{"compound": "Ag1 Co4 Ga5", "space_group": "P4/mmm", "method": "r2SCAN", "resistivity times mean free path along worst axis [×10⁻¹⁶ Ω m²]": 37.2}
{"compound": "Cr1 Mn3 Sc2", "space_group": "P63/mmc", "method": "r2SCAN", "resistivity times mean free path along worst axis [×10⁻¹⁶ Ω m²]": 36.4}
{"compound": "Al4 Mn1 Ni15", "space_group": "P4/mmm", "method": "r2SCAN", "resistivity times mean free path along worst axis [×10⁻¹⁶ Ω m²]": 22.2, "spin polarisation of current [%]": 10}
{"compound": "Ca1 Cu2 Ge2 Mg2", "space_group": "R-3m", "method": "r2SCAN", "resistivity times mean free path along worst axis [×10⁻¹⁶ Ω m²]": 35.4}
{"compound": "In2 Se6 Ta3", "space_group": "P-6m2", "method": "r²SCAN+rVV10", "resistivity times mean free path along worst axis [×10⁻¹⁶ Ω m²]": 103}
{"compound": "Al1 Ga1 Pt4 Y2", "space_group": "P-3m1", "method": "r2SCAN", "resistivity times mean free path along worst axis [×10⁻¹⁶ Ω m²]": 16.7}
{"compound": "Ba2 Cu1 Te5 Zr1", "space_group": "Cmc21", "method": "r²SCAN+rVV10", "resistivity times mean free path along worst axis [×10⁻¹⁶ Ω m²]": 161}
{"compound": "Y3Mg3PdCuGa", "space_group": "P-6", "method": "r2SCAN", "resistivity times mean free path along worst axis [×10⁻¹⁶ Ω m²]": 24.3}
{"compound": "SmCuCd", "space_group": "P-62m", "method": "r2SCAN", "resistivity times mean free path along worst axis [×10⁻¹⁶ Ω m²]": 20.8}
{"compound": "Ba5Au2Zn5", "space_group": "C2/m", "method": "r2SCAN", "resistivity times mean free path along worst axis [×10⁻¹⁶ Ω m²]": 34.8}
{"compound": "Co2 Pt1 Sn4", "space_group": "R-3m", "method": "r2SCAN", "resistivity times mean free path along worst axis [×10⁻¹⁶ Ω m²]": 48.9}
{"compound": "Au6 Mg1 Pd5", "space_group": "Immm", "method": "r2SCAN", "resistivity times mean free path along worst axis [×10⁻¹⁶ Ω m²]": 16.3}
{"compound": "Co1 Mg2 Sn2", "space_group": "C2/c", "method": "r2SCAN", "resistivity times mean free path along worst axis [×10⁻¹⁶ Ω m²]": 34.0}
{"compound": "Ag3 Au4 Pt1", "space_group": "Immm", "method": "r2SCAN", "resistivity times mean free path along worst axis [×10⁻¹⁶ Ω m²]": 16.4}
{"compound": "Sr2Au3Al6", "space_group": "P-62m", "method": "r2SCAN", "resistivity times mean free path along worst axis [×10⁻¹⁶ Ω m²]": 31.8}
{"compound": "Au4 La3 Pd2", "space_group": "C2/m", "method": "r2SCAN", "resistivity times mean free path along worst axis [×10⁻¹⁶ Ω m²]": 21.3}
{"compound": "In1 Sc2 Y1", "space_group": "I-4m2", "method": "r2SCAN", "resistivity times mean free path along worst axis [×10⁻¹⁶ Ω m²]": 42.6, "spin polarisation of current [%]": -4}
{"compound": "Rh2 Ru1 Y5", "space_group": "Pbam", "method": "r2SCAN", "resistivity times mean free path along worst axis [×10⁻¹⁶ Ω m²]": 30.6}
{"compound": "BaPt2Bi2", "space_group": "P21/m", "method": "r²SCAN+rVV10", "resistivity times mean free path along worst axis [×10⁻¹⁶ Ω m²]": 42.5}
{"compound": "Sr2Rh2Cu", "space_group": "Immm", "method": "r2SCAN", "resistivity times mean free path along worst axis [×10⁻¹⁶ Ω m²]": 58.5}
{"compound": "CoGa2Al6", "space_group": "P-62m", "method": "r2SCAN", "resistivity times mean free path along worst axis [×10⁻¹⁶ Ω m²]": 20.3}
{"compound": "Ni1 Pd3 Te8", "space_group": "C2/m", "method": "r²SCAN+rVV10", "resistivity times mean free path along worst axis [×10⁻¹⁶ Ω m²]": 17.0}
{"compound": "Cu1 Zn5 Zr1", "space_group": "P4/mmm", "method": "r2SCAN", "resistivity times mean free path along worst axis [×10⁻¹⁶ Ω m²]": 12.9}
{"compound": "I2 O1 Ru1", "space_group": "Immm", "method": "r²SCAN+rVV10", "resistivity times mean free path along worst axis [×10⁻¹⁶ Ω m²]": 219}
{"compound": "Ca3Rh6Ge5", "space_group": "Pmmn", "method": "r2SCAN", "resistivity times mean free path along worst axis [×10⁻¹⁶ Ω m²]": 78.5}
{"compound": "Ba1 La5 Te6", "space_group": "C2/m", "method": "r²SCAN+rVV10", "resistivity times mean free path along worst axis [×10⁻¹⁶ Ω m²]": 22.8}
{"compound": "Ir2 Sn3 Ti3", "space_group": "P-62m", "method": "r2SCAN", "resistivity times mean free path along worst axis [×10⁻¹⁶ Ω m²]": 21.8, "spin polarisation of current [%]": 1}
{"compound": "Ag1 Sb4", "space_group": "P21/c", "method": "r²SCAN+rVV10", "resistivity times mean free path along worst axis [×10⁻¹⁶ Ω m²]": 37.3}
{"compound": "Mn2 Rh1 S4", "space_group": "Imma", "method": "r2SCAN", "resistivity times mean free path along worst axis [×10⁻¹⁶ Ω m²]": 119}
{"compound": "Ga3 Ti1 V2", "space_group": "Cmmm", "method": "r2SCAN", "resistivity times mean free path along worst axis [×10⁻¹⁶ Ω m²]": 29.6}
{"compound": "Au3 Cu1 Sn4 Sr2", "space_group": "P-4m2", "method": "r2SCAN", "resistivity times mean free path along worst axis [×10⁻¹⁶ Ω m²]": 22.0}
{"compound": "Co1 Mo2 Pt8", "space_group": "C2/m", "method": "r2SCAN", "resistivity times mean free path along worst axis [×10⁻¹⁶ Ω m²]": 15.9, "spin polarisation of current [%]": -1}